Calculated properties

Formula; Symmetry; System; Method; Remark; Result
CSe2; Pna21; -; HSE06 hybrid DFT; -; calculated E_gap 2.96 eV
Sb(0001)/In2O3(11−20) (corundum structure) stack; -; -; r2SCAN+rVV10 with HSE06 band edges; -; φ_Bn -0.38 eV
FeRh6Zn5; Immm; -; r2SCAN meta-GGA; -; "shortest Fe–Rh bond length 2.57 Å; shortest Rh–Zn bond length 2.57 Å"
Ce2SbON; I-4m2; -; r2SCAN meta-GGA; -; "occupation n_5d per Ce atom 1.7; band center ε_5d − E_VBM of occupied Ce states -3.74 eV; occupation n_4f per Ce atom 1.0; band center ε_4f − E_VBM of occupied Ce states -1.68 eV; occupation n_5s per Sb atom 1.6; band center ε_5s − E_VBM of occupied Sb states -8.71 eV"
C6H6Li2O6; C2/m; -; r2SCAN+rVV10; -; stiffness coefficient c46 -1.6 GPa
HfZrO4(001) [P21] [ferroelectric hafnia (100)]/GeAsSe(001) [Pnna] interface; -; -; r2SCAN+rVV10; -; "work of separation (WoS) 0.507 J m⁻²; shortest distance across the interface 2.93 Å; interface dipole barrier 0.933 eV"
HfO6PtSr2; C2/m; In-on-Hf substitution, 1 in 4; HISS; doubtful: the k-points may have missed a band edge, or a crossing of bands; calculated HOMO-LUMO gap 0.138 eV
C15H15AsMoO3Si; P-1; -; r2SCAN+rVV10; -; "energy above the hull (EAH) 317 meV/atom; crystal binding energy relative to isolated atoms 4.98 eV/atom; density ρ 1.90 g cm⁻³"
Hf(0001) [P63/mmc]/HfO2(111) [Fm-3m] interface; -; -; r2SCAN+rVV10; -; "shortest distance across the interface 2.10 Å; interface dipole barrier 1.38 eV"
Al4HfTi; F-43m; -; r2SCAN meta-GGA; -; incompressibility 124 GPa
Pd2Y; Cmcm; -; r2SCAN meta-GGA; -; "colour parameter L* 74; a* value -2; yellowness (b*) 2; C* value in CIELAB color space 3"
Al3CuLa; I4mm; -; r2SCAN meta-GGA; -; "T_c (μ* = 0.10) 0.00 K; T_c (μ* = 0.16) 0.00 K"
La2Zr2O7; Fd-3m; O vacancy, site 48f at 0.42 0.12 0.12; r2SCAN with HSE06 band edges; further charges may be stable; PL FWHM (300 K, hole capture, initial charge +1) 0.62 eV
alpha-P4Ru; -; -; r2SCAN meta-GGA; -; magnetic moment per atom 0.00 μB/atom
Cs2IKO; P4/mmm; -; SevenNet-l3i5 (machine-learned potential); -; lowest q = 0 optical phonon frequency ν_opt (minus sign if imaginary) 22.23 1/cm
Ag2SeSnTe2; Cmc21; -; r2SCAN+rVV10; -; "calculated minimum vertical gap between the valence and conduction bands 0.18 eV; calculated E_gap with SO coupling 0.08 eV"
MnRuTaTi; P4mm; -; r2SCAN meta-GGA; -; "modulus of rigidity (G) 120 GPa; Young modulus 309 GPa; transverse contraction ratio 0.28; density ρ 11.1 g cm⁻³; B 237 GPa; elastic anisotropy (universal index) 0.49"
SSeSn2; R-3m; -; r2SCAN+rVV10; -; "solar absorptance of an opaque sample 44 %; luminous transmittance T_lum for a 10 nm thin film 11 %; hyperbolic bandwidth 0.00 eV; average interband ε₂ between 800 and 2500 nm 19"
(11-20) glaserite-type Cs3Mo2NaO8 surface; -; top layer 2 O, then Cs3NaMo2O4; r2SCAN meta-GGA; -; surface formation energy 0.23 J m⁻²
TaRu2Zn; P4/mmm; -; r2SCAN meta-GGA; -; "unscreened Drude plasma energy 4.71 eV; minimum Drude plasma frequency over polarization directions 3.53 eV; lowest plasmon frequency 14.70 eV; solar absorptance of an opaque sample 47 %; luminous transmittance T_lum for a 10 nm thin film 17 %; hyperbolic bandwidth 0.00 eV"
Se2V; Cmce; nanosheet, 1 layer; rVV10; -; cleavage energy E_cl 0.43 J m⁻²
Tl2HgUS4; P2/m; -; r2SCAN+rVV10; -; calculated E_gap 0.59 eV
Ca4Ga3Si; Pmm2; -; r2SCAN meta-GGA; -; worst-axis ρ_0λ 45.3 ×10⁻¹⁶ Ω m²
LaNi2Al5; Immm; -; r2SCAN meta-GGA; -; average DOS within approximately ±0.2 eV of the Fermi level 0.313 states/eV per atom